Simulation summary

formula	symmetry	case	functional	result
VGeAs	I4mm, No. 107	-	PBEsol+DMFT	maximum long-time d-shell magnetic moment in the paramagnetic phase 0.248 μB; largest unscreened (instantaneous) d-shell local moment 1.889 μB; quasi-particle mass in units of the bare band mass 1.257
Al4GaRhSc	P4/mmm, No. 123	Cd_Al, 1 in every 16 substituted	PBEsol+DMFT	maximum long-time d-shell magnetic moment in the paramagnetic phase 0.000 μB; largest unscreened (instantaneous) d-shell local moment 1.089 μB
V2CaO5	P2_1/m, No. 11	-	PBEsol+DMFT	maximum long-time d-shell magnetic moment in the paramagnetic phase 0.999 μB; largest unscreened (instantaneous) d-shell local moment 1.580 μB
CoIr2W	Ama2, No. 40	-	PBEsol+DMFT	maximum long-time d-shell magnetic moment in the paramagnetic phase 0.299 μB; largest unscreened (instantaneous) d-shell local moment 1.490 μB; quasi-particle mass in units of the bare band mass 1.305
infinite-layer NiLaO2	-	-	PBEsol+DMFT	maximum long-time d-shell magnetic moment in the paramagnetic phase 0.811 μB; largest unscreened (instantaneous) d-shell local moment 1.082 μB
FeRb2Se2O6	R-3m, No. 166	-	PBEsol+DMFT	maximum long-time d-shell magnetic moment in the paramagnetic phase 3.871 μB; largest unscreened (instantaneous) d-shell local moment 3.889 μB
AlW5Ti6	Immm, No. 71	-	PBEsol+DMFT	maximum long-time d-shell magnetic moment in the paramagnetic phase 0.115 μB; largest unscreened (instantaneous) d-shell local moment 1.602 μB; quasi-particle mass in units of the bare band mass 1.070